Computed values

Within HSE06, the Pᵢ defect in AlSr₃P₃ (space group Cmce) (remark: further charges may be stable) is found to have a (+3/+1) transition level above the valence band of 0.44 eV, a (+3/+1) transition level below the conduction band of 1.35 eV, a (+1/0) donor level above the valence band of 0.76 eV and a (+1/0) donor level below the conduction band of 1.03 eV.
Within r2SCAN+D3(BJ), ScOI (space group C2/m) is found to have a directionally averaged hole effective mass (harmonic mean) of 0.716 m₀.
Within r2SCAN, Sc₃AsOS (space group P2₁/m) is found to have an abs. cross section per particle volume (small sphere in water, 400–700 nm) of 17 μm²/μm³ and an abs. cross section per particle volume (small sphere in water, 700–1350 nm) of 16 μm²/μm³.
Within HSE06+SOC, free carriers (electrons) in TaAlBa₂O₆ (space group Fm-3m) is found to have a 900 K Seebeck coefficient when doped to 1e+18 carriers per cubic centimeter of -754 μV K⁻¹, a 900 K Seebeck coefficient when doped to 1e+19 carriers per cubic centimeter of -556 μV K⁻¹, a 900 K Seebeck coefficient when doped to 1e+20 carriers per cubic centimeter of -361 μV K⁻¹ and a 900 K Seebeck coefficient when doped to 1e+21 carriers per cubic centimeter of -182 μV K⁻¹.
Within HISS+SOC, h-W₂N₃ (ε_[0001] = +3.6%, uniaxial) is found to have a mean density of states in a window of roughly ±0.2 eV centred on EF of 0.272 states/eV per atom.
a body-centered cubic Nb(110) contact on trigonal MgI₂(0001) was studied in r2SCAN+rVV10 with HSE06 band edges (remark: this method failed a lab check: a barrier's change between two metals on one substrate), where its electron Schottky barrier equals 0.652 eV and its hole Schottky barrier equals 3.49 eV.
Within r2SCAN+rVV10, In₂CoLaTe (space group P4/mmm) is found to have a ħω_p (intraband, unscreened) of 2.50 eV, a lowest unscreened intraband plasma energy over electric-field directions of 2.24 eV, a ħω of the lowest plasmon of 11.89 eV, a solar absorptance at zero transmittance of 57 %, a visible transmittance T_vis at a film thickness of 10 nm of 27 % and a spectral width of the hyperbolic regime of 0.00 eV.
Al₂CuAgO₄ (space group P-6m2) was studied in r2SCAN+rVV10, where its calculated band gap equals 1.29 eV.
Within HSE06, SrAs₂ (space group P2₁/c) is found to have a calculated band gap of 1.08 eV.
SnAu₄MgLa₂ (space group P-3m1) was studied in r2SCAN, where its ħω_p (intraband, unscreened) equals 3.87 eV, its lowest unscreened intraband plasma energy over electric-field directions equals 3.23 eV, its ħω of the lowest plasmon equals 11.94 eV, its quasi-static Q_LSPR (−ε1/ε2) at 633 nm equals 0.22, its solar absorptance at zero transmittance equals 41 % and its visible transmittance T_vis at a film thickness of 10 nm equals 33 %.
In₃Co₂Sc₃ (space group P-62m) was studied in r2SCAN, where its EFG tensor eigenvalue Vzz for Sc equals 3.21 ×10²¹ V/m², its EFG asymmetry parameter η at the Sc site equals 0.22, its Sc quadrupolar coupling constant CQ (absolute value) equals 17.1 MHz, its maximum scandium nuclear quadrupole resonance (NQR) frequency equals 3.64 MHz, its EFG tensor eigenvalue Vzz for Co equals -3.81 ×10²¹ V/m² and its EFG asymmetry parameter η at the Co site equals 0.44.
Within r2SCAN+U, Cu₂PbTl₃F₉ (space group C2) is found to have a Cu–F nearest-neighbor distance of 1.88 Å, a Pb–F nearest-neighbor distance of 2.31 Å and a Tl–F nearest-neighbor distance of 2.74 Å.
Fddd TiSi2(111) on Pnma YScO3(001) was studied in r2SCAN+rVV10 (remark: this method failed a lab check: work of separation), where its work of separation (WoS) equals 1.52 J/m^2.
Within HSE06, K₂RbTeF (space group P4/mmm) is found to have a calculated min. direct gap of 3.23 eV, a calculated band gap in the presence of spin-orbit coupling of 2.98 eV and a calculated smallest same-k valence-to-conduction gap with SOC of 2.98 eV.
Within r2SCAN shifted to the HSE06 gap, SnKF₃ (space group P-1) is found to have a long-wavelength refractive index of 1.66, an ε∞ of 2.77, an index of refraction at 589 nm of 1.71, a Δn(λ → ∞) of 0.045, a 589 nm birefringence of 0.059 and an Abbe number of 21.
Mo₂TiSi₂C₅ (space group R3m) (+1% (0001) biaxial strain) was studied in PBEsol, where its calculated band gap equals 0.00 eV.
Within vdW-DF2, BaSiTe₃(010) (space group P-1) (7.7 Å thick film) is found to have a VBM depth below vacuum of 5.35 eV.
a film of Li(110) on ZnO(10−10) (wurtzite type) was studied in r2SCAN+rVV10 with HSE06 band edges, where its electron Schottky barrier equals -0.25 eV.
Mg₃CaSe₄ (space group Cm) (ε_[010] = -2.4%, uniaxial) was studied in vdW-DF3-opt1, where its calculated band gap equals 2.45 eV.
Within PBEsol, ordered Mg₀.₅Cd₀.₂₅Zn₀.₂₅O (space group Cm) is found to have a total (electronic + ionic) dielectric constant of 8.3.
FeCo₂NiSe₆ (space group R3) was studied in r2SCAN, where its net magnetization equals 0.30 μB per atom.
Within r2SCAN, Na₄VO₅H (space group Pnma) is found to have a C11 of 77.2 GPa, a C12 of 33.1 GPa, a C13 of 30.7 GPa, a C22 of 104 GPa, a C23 of 31.7 GPa and a C33 of 88.7 GPa.
Within r2SCAN with HSE06 band edges, the v_Ga defect in ordered GaAs₀.₇₅P₀.₂₅ (space group P-43m) (Δμ at the growth limit of lowest defect ΔHf) is found to have a ΔHf (EF = E_VBM + Eg/2) of 2.44 eV.
C7H5MgNO5 (space group P21/c) was studied in HSE06, where its calculated band gap equals 4.57 eV.
A configurationally random alloy of Bi₁.₅In₀.₅Se₃ (space group R-3m) was studied in r2SCAN+rVV10, where its alloy formation energy relative to the end members equals 4.2 meV/atom, its alloy interaction parameter equals 0.057 eV per shared site, its density ρ equals 7.15 g/cm^3 and its relative excess volume V^E/V_Vegard equals 0.3 %.
Within HSE06, the (Mg_Si–v_Si) defect complex in 4H-SiC (remark: Mg_Si–v_Si(-2) can rearrange into a lower defect; Mg_Si–v_Si(-3) can rearrange into a lower defect; Mg_Si–v_Si can rearrange into a lower defect) is found to have a (-2/-3) triple acceptor level above the valence band of 2.16 eV and a (-2/-3) triple acceptor level below the conduction band of 0.98 eV.
Within r2SCAN, YCuO3 (space group Pbcm) (at 600 K) is found to have a 50% thermal conductivity accumulation frequency of 72 cm⁻¹ and a 90% thermal conductivity accumulation frequency of 219 cm⁻¹.
Within r2SCAN, amorphous Mo62B28Si10 (remark: a learned potential made the glass) is found to have a density ρ of 8.46 g/cm^3.
Within r2SCAN, BeCdS₂ (space group I-42d) is found to have a bulk modulus B0 of 77 GPa.
Within MACE-MPA-0 (machine-learned potential), Ag₂CdPt (space group P4mm) is found to have a lowest zone-centre optic mode frequency (negative when imaginary) of 64.06 cm⁻¹.
Mg₂BN₂Br (space group C2/c) was studied in r2SCAN, where its Froehlich coupling parameter of the electron polaron equals 1.98, its electron polaron binding energy equals 87 meV, its polaronic electron mass equals 0.51 m₀, its Fröhlich α (holes) equals 4.74, its hole-polaron binding energy Eb equals 218 meV and its mean LO phonon frequency ωLO equals 43 meV.
Within MACE-MPA-0+D3(BJ) (machine-learned potential), α-O (space group C2/m) (at 1.5 GPa) is found to have a volume of 17.2 Å³/atom.